Computed values

Calculations on ReFe₂In (Fm-3m, No. 225) with SevenNet-0 (machine-learned potential) yield a unit cell volume of 223.0 Å³ and a number of formula units Z of 4. With r2SCAN+U, we obtain for Lu₁₆Cu₁₅VO₄₈ (P1, No. 1) a unit cell volume (Z = 1) of 871.2 Å³. With r2SCAN+rVV10, we obtain for K₂NaInBi₂ (Pmc2₁, No. 26) a unit cell volume of 404.9 Å³ and a number of atoms in the cell of 12. Calculations on Ba₂SeTe (P4/mmm, No. 123) with MACE-MPA-0 (machine-learned potential) yield a unit cell volume of 163.4 Å³ and a number of formula units Z of 1.